Task: estimate the PBEsol result for In₃P₂As in I4̄m2, no. 119.
Answer: lowest optical phonon at the zone centre (negative if imaginary) 51.39 cm⁻¹, mean linear thermal expansion coefficient at 300 K 4.739 10⁻⁶/K, mean Grüneisen parameter at 300 K 0.614, heat capacity at constant pressure at 300 K 138.54 J/(mol K) and entropy at 298.15 K 207.54 J/(mol K)

Task: estimate the PET-OMAD-S (machine-learned potential) result for CaAgTeF in P4/nmm, no. 129.
Answer: lowest optical phonon at the zone centre (negative if imaginary) 54.04 cm⁻¹, mean linear thermal expansion coefficient at 300 K 24.34 10⁻⁶/K, mean Grüneisen parameter at 300 K 2.124, heat capacity at constant pressure at 300 K 99.64 J/(mol K) and entropy at 298.15 K 156.84 J/(mol K)

Q: What does PBEsol give for Na2O in Fm-3m?
A: The lowest optical phonon at the zone centre (negative if imaginary) is 238.4 cm⁻¹, the mean linear thermal expansion coefficient at 300 K is 26.95 10⁻⁶/K, the mean Grüneisen parameter at 300 K is 1.505, the heat capacity at constant pressure at 300 K is 69.27 J/(mol K) and the entropy at 298.15 K is 75.24 J/(mol K).
As measured, Na2O (Fm-3m) has a heat capacity of 68.2 J/(mol K) (C1 type, 298 K) and a standard entropy of 75.06 J/(mol K) (298.15 K).

Q: What does PBEsol give for CdBeSSe in P3m1, no. 156?
A: The lowest optical phonon at the zone centre (negative if imaginary) is 72.51 cm⁻¹, the mean linear thermal expansion coefficient at 300 K is 7.038 10⁻⁶/K, the thermal expansion coefficient across the c axis at 300 K is 11.37 10⁻⁶/K, the thermal expansion coefficient along the c axis at 300 K is -1.633 10⁻⁶/K, the mean Grüneisen parameter at 300 K is 0.712 and the heat capacity at constant pressure at 300 K is 89.32 J/(mol K).

Q: What does PBEsol give for Ti₂ZrC₃ in I4/mmm, no. 139?
A: The lowest optical phonon at the zone centre (negative if imaginary) is 206.5 cm⁻¹, the mean linear thermal expansion coefficient at 300 K is 5.935 10⁻⁶/K, the mean Grüneisen parameter at 300 K is 1.607, the heat capacity at constant pressure at 300 K is 109.26 J/(mol K) and the entropy at 298.15 K is 87.66 J/(mol K).

Task: estimate the PBEsol result for MgZnTe2 in R3m.
Answer: lowest optical phonon at the zone centre (negative if imaginary) 39.19 cm⁻¹, mean linear thermal expansion coefficient at 300 K 6.602 10⁻⁶/K, mean Grüneisen parameter at 300 K 0.646, heat capacity at constant pressure at 300 K 95.32 J/(mol K) and entropy at 298.15 K 159.80 J/(mol K)

Q: What does PET-OMAD-S (machine-learned potential) give for PtHg2 in P4/mmm?
A: The lowest optical phonon at the zone centre (negative if imaginary) is 48.59 cm⁻¹, the mean linear thermal expansion coefficient at 300 K is 9.807 10⁻⁶/K, the thermal expansion coefficient across the c axis at 300 K is 13.57 10⁻⁶/K, the thermal expansion coefficient along the c axis at 300 K is 2.287 10⁻⁶/K, the mean Grüneisen parameter at 300 K is 1.514 and the heat capacity at constant pressure at 300 K is 74.46 J/(mol K).

Q: What does PET-OMAD-S (machine-learned potential) give for PbCdSe₂ in R3̄m, no. 166?
A: The lowest optical phonon at the zone centre (negative if imaginary) is 62.76 cm⁻¹, the mean linear thermal expansion coefficient at 300 K is 21.04 10⁻⁶/K, the mean Grüneisen parameter at 300 K is 2.258, the heat capacity at constant pressure at 300 K is 102.16 J/(mol K) and the entropy at 298.15 K is 192.44 J/(mol K).

Task: estimate the PBEsol result for PtCu₃ in Pm3̄m, no. 221.
Answer: lowest optical phonon at the zone centre (negative if imaginary) 143.8 cm⁻¹, mean linear thermal expansion coefficient at 300 K 11.39 10⁻⁶/K, mean Grüneisen parameter at 300 K 2.095, heat capacity at constant pressure at 300 K 97.68 J/(mol K) and entropy at 298.15 K 135.20 J/(mol K)

Q: What does PET-OMAD-S (machine-learned potential) give for Li2AuGa in F-43m?
A: The lowest optical phonon at the zone centre (negative if imaginary) is 133.8 cm⁻¹, the mean linear thermal expansion coefficient at 300 K is 21.72 10⁻⁶/K, the mean Grüneisen parameter at 300 K is 1.719, the heat capacity at constant pressure at 300 K is 91.88 J/(mol K) and the entropy at 298.15 K is 123.28 J/(mol K).

Task: estimate the PET-OMAD-S (machine-learned potential) result for TaP (tantalum monophosphide) in P6̄m2, no. 187.
Answer: lowest optical phonon at the zone centre (negative if imaginary) 364.7 cm⁻¹, mean linear thermal expansion coefficient at 300 K 6.202 10⁻⁶/K, mean Grüneisen parameter at 300 K 1.525, heat capacity at constant pressure at 300 K 43.76 J/(mol K) and entropy at 298.15 K 50.20 J/(mol K)

Task: estimate the PBEsol result for marcasite-type ruthenium diphosphide (RuP2) in Pnnm, no. 58.
Answer: lowest optical phonon at the zone centre (negative if imaginary) 191.3 cm⁻¹, mean linear thermal expansion coefficient at 300 K 4.787 10⁻⁶/K, mean Grüneisen parameter at 300 K 1.229, heat capacity at constant pressure at 300 K 62.13 J/(mol K) and entropy at 298.15 K 57.42 J/(mol K)